First-principles data

compound	space group	system	theory	remark	result
Cu4Te3S	Pmm2	-	r²SCAN+rVV10	-	mass density 6.61 g/cm^3; energy above the lowest-energy combination of other phases 32 meV atom⁻¹; cohesive energy of the solid 3.48 eV per atom; total DOS at the Fermi energy 0.58 per eV per atom
monoclinic K$_{2}$TcI$_{4}$Cl$_{2}$	C2/m	-	r²SCAN+rVV10 shifted to the HSE06 gap	-	n(589 nm) at 29° from the a axis 2.23; 589 nm refractive index for polarization 10° off the c-axis 2.76; index of refraction for b-polarized light (589 nm) 2.94
tetragonal LaRhPdP$_{2}$	P4/nmm	-	r2SCAN	metallic, and in good metals electrons carry most of the heat	Pugh ratio (K/G) 2.36; longitudinal sound velocity v$_{L}$ 5.36 km/s; transverse elastic wave velocity v$_{t}$ 2.79 km/s; Debye-averaged speed of sound 3.12 km/s; T$_{Debye}$ 358 K; minimal lattice thermal conductivity (k$_{min}$) 0.90 W/m-K
tetragonal Mg$_{2}$AgGaTe$_{4}$	I$\bar{4}$2m	-	PBEsol	-	hole effective mass m$_{h}$* harmonically averaged over directions 0.292 m_0; G$_{H}$ 13.77 GPa; E$_{Hill}$ 37.22 GPa; elastic stiffness c11 53.46 GPa; elastic stiffness c12 36.63 GPa
tetragonal MgF$_{2}$(100)/M-GdNbO$_{4}$(010) stack	-	-	r²SCAN+rVV10	-	work of interfacial separation 1.35 J/m^2; minimum distance across the interface d$_{min}$ 2.07 Å; interface dipole 1.19 eV
cubic NiGe (nickel germanide)	P2$_{1}$3	same cell size and shape as NiSi	PET-MAD-S 1.6 (machine-learned potential)	-	wavenumber of the lowest-lying optical phonon at the Brillouin zone centre (negative if imaginary) 121.5 cm-1
ErPm2Li3Se6	C2/m, No. 12	-	r2SCAN	-	electron effective mass along the b axis 0.42 m_0; electron effective mass along [100] 0.42 m_0; m$_{e}$* (⊥ ab) 0.53 m_0
orthorhombic ScHfNi	Pnma	-	r2SCAN	-	density of states at the Fermi level 0.58 per eV per atom
trigonal P$_{2}$O$_{2}$S	P$\bar{3}$m1	-	HSE06	-	calculated band gap 0.0 eV
orthorhombic MgTiN$_{2}$	Pnma	-	r²SCAN + spin-orbit coupling	The undoped crystal's own electrons and holes change the coefficient by 10 μV/K or more up to 10¹⁸ per cm³ at 900 K, and the second set's often at heavier doping and lower temperature too. Those values hang on the gap, and on giving electrons and holes the same relaxation time. r2SCAN usually makes a gap too narrow. HSE06 gives these bands a gap of 1.65 eV	electrical conductivity per relaxation time σ/τ of the undoped material at 600 K 0.00061 ×10¹⁸ per Ω m s; electrical conductivity per relaxation time σ/τ of the undoped material at 900 K 0.022 ×10¹⁸ per Ω m s
orthorhombic Ag$_{3}$Sn	Imm2	-	r2SCAN	-	unscreened Drude plasma frequency ħω_p 7.22 eV; lowest principal unscreened plasma frequency 6.97 eV; localised surface plasmon Q factor (−ε$_{1}$/ε$_{2}$) for 633 nm light 1.0; solar absorptance at zero transmittance 23 %; luminous transmittance of a 10 nm thick film 24 %; average imaginary part of the interband relative permittivity (800–2500 nm) 38
La2YScO6	P-6m2	-	PBEsol	-	ε(0) 21
ScZnIn	F-43m	-	r²SCAN+rVV10	-	formation energy -0.4 eV per atom
cubic Ag$_{3}$NbS$_{4}$	P$\bar{4}$3m	-	r²SCAN and r²SCAN+rVV10	signs depend on the cell's orientation	ionic Pockels tensor component r$_{41}$^ion -0.16 pm/V
Ti8Sn4ON3	P-3m1	-	r2SCAN	-	energy width ΔE of the hyperbolic window 0.00 eV; average imaginary part of the interband relative permittivity (800–2500 nm) 34
monoclinic YAgSe$_{2}$	C2/m	under biaxial strain of +1% in the (010) plane	r2SCAN	-	wavenumber of the lowest-lying optical phonon at the Brillouin zone centre (negative if imaginary) 44.91 cm-1; mean high-frequency relative permittivity 6.875; long-wavelength index of refraction (isotropic average) 2.622